Calculated properties

Formula & Symmetry & Method & Volume per atom [Å3/atom] \\
\hline
trigonal Na2Co2PtTe6 & No. 162 & r2SCAN & 27 \\
BaCuTeF & P4/nmm & optB86b-vdW & 23 \\